Calculated properties

HgC4N3H5Cl2 (011) (P21/m), terminated by H (out of NH2) over HCl (out of HCl2), 2 C (out of C3N), HgCNH (out of HgC2N2H2), CN (out of C3N), 2 Cl (out of HCl2), NH (out of NH2) and H, from the bulk band edges / HSE / CBM depth below vacuum 2.64 eV
LaCoC (P4/mmm), double counting: fixed, bands: pbesol, kelvin: 600 / PBEsol+DMFT at 600 K with a fixed double counting / magnetic-ion share of the DMFT DOS at the gap edge where that share is smaller (0 if gapless or if a wide band sets the gap) 0.00 %
CrAu5 (Cmmm) / PBEsol+DMFT / maximum long-time d-shell magnetic moment in the paramagnetic phase 4.447 Bohr magnetons / largest instantaneous d-electron local moment 4.513 Bohr magnetons
CsRb3V4F12 (P63/mmc) / r2SCAN+U / average volume per atom 15.3 Å³ per atom
SrGeCl6 (R-3m) / HSE (remark: doubtful: it relaxed to a cell whose proportions differ from the given one's by over 8%) / theoretical E_g 3.52 eV
CsRbCa2Bi2 (P4mm) / PET-MAD-S 1.6 (machine-learned potential) (remark: without LO-TO splitting) / maximum zone-center phonon frequency (no LO-TO splitting) 183 cm⁻¹
Cd3BeS4 (I-42m), Li_Be, in the growth limit that most favours this defect / r2SCAN with HSE06 band edges / formation energy at the VBM for charge state +2 1.49 eV / formation energy at the VBM for charge state +1 1.02 eV / formation energy at the VBM for charge state 0 1.46 eV / formation energy at the VBM for charge state -1 1.67 eV
perovskite SrHfS3, Hf_i / r2SCAN with HSE06 band edges (remark: further charges may be stable) / PL FWHM (300 K, hole capture, initial charge +3) 0.40 eV
Zr6MnRu3Ga2O2 (Imm2) / r²SCAN / bulk modulus B_0 172 GPa
YRhPdIn (F-43m) / r²SCAN (remark: metallic, and in good metals electrons carry most of the heat) / K/G 6.61 / longitudinal sound velocity 4.06 km/s / transverse sound velocity 1.44 km/s / average speed of sound 1.64 km/s / Θ_D 184 K / κ_min 0.55 W/m-K
CdSb (Pbca) / BLYP / ΔE_f -0.08 eV/atom [experiment: formation enthalpy = -15.1 kJ/mol (298 K)]
Sc6In2O (Fm-3m) / r²SCAN / G-modulus 43.2 GPa / Young's modulus E 110 GPa / Poisson's coefficient ν 0.28 / crystal density 4.73 g cm⁻³ / inverse volume compressibility 81.9 GPa / A_U 0.60
Hf2Au2Al (Cmmm) / r²SCAN / L* (CIELAB colour) 77 / a* -1 / CIELAB yellow-blue coordinate b* 2 / colour coordinate C* (CIELAB) 3
Nb5Pb (Cmmm), +1% biaxial strain in the (010) plane / MACE-MPA-0 (machine-learned potential) / average volume per atom 19.2 Å³ per atom
non-crystalline (Ga2O3)0.361(SnO2)0.463(SiO2)0.177 / r2SCAN+rVV10 (remark: a learned potential made the glass) / mass per unit volume 5.395 g cm⁻³ / elastic modulus 113.606 GPa / mean cationic coordination number ⟨CN⟩ 5.022 / average bond length 1.940 Å / formation energy -2.012 eV/atom
B2AsP (Pna21) / r²SCAN / ΔE_f -0.28 eV/atom
Y2PdCu3 (Pmm2) / r²SCAN / 44 component of the elastic stiffness tensor in Voigt notation 13.3 GPa / 55 component of the elastic stiffness tensor in Voigt notation 25.6 GPa / 66 component of the elastic stiffness tensor in Voigt notation 25.1 GPa
K2Pt3US6 (Fmmm) / r²SCAN / magnetic polarization J 0.080 T
LiHfIrSi (F-43m) / GGA-PBEsol / elastic stiffness constant C44 112.8 GPa / ν_VRH 0.296 / polycrystalline longitudinal sound velocity 4.978 km/s / shear sound speed (polycrystalline) 2.678 km/s / Debye temperature derived from elastic moduli 365.8 K
Ca5NbO6 (C2/m), +2.4% uniaxial deformation along [100] / GGA-PBEsol / density of electronic states g(E) within roughly 0.4 eV on either side of the Fermi level 0.480 states/eV per atom / E(ε) − E(0) 4.365 meV per atom / longitudinal stress in uniaxial tension (+) or compression (−) 4.584 GPa
CdAsO2F (P21/m) / r2SCAN shifted to the HSE06 gap / lowest photon energy with direct absorption coefficient α_dir ≥ 1 μm⁻¹ 3.70 eV / theoretical onset–gap separation (E_onset − E_gap) 0.26 eV / lowest photon energy with direct absorption coefficient α_dir ≥ 10 μm⁻¹ 5.68 eV / optical absorption coefficient for vertical transitions at a wavelength of 589 nm 0.00 per μm / theoretical maximum power conversion efficiency of a 0.5 μm thick solar cell from direct absorption 0.6 %
LiFeO2 (Pnma) / HSE / theoretical E_g 2.85 eV
Ag2SnTe3 (Cc), As_Te (site 3 of 3), 1/18 substitution / GGA-PBEsol / energy of substitution 0.78 eV
SrNi3Au2 (P6/mmm) / r²SCAN / maximum ρλ over the transport axes 18.9 ×10⁻¹⁶ Ω m² / charge-current spin polarization P_j 43 %